Calculated properties

Within vdW-DF3-opt1, HfSn2O6 (hafnium tin oxide) (P-31m, #162) is found to have a unit cell volume (9 atoms) of 109.4 Å³.

Within MS1, Pb3S2Se (Immm, #71) is found to have a unit cell volume (12 atoms) of 330.8 Å³.

Within MACE-MPA-0 (machine-learned potential), Ga2AlN3 (I-4m2) is found to have a unit cell volume (12 atoms) of 135.9 Å³.

Ti4CN2 (I4/mmm, #139) was studied in GGA-PBEsol, where its unit cell volume (Z = 2) equals 151.3 Å³ and its volume per atom equals 10.81 Å³.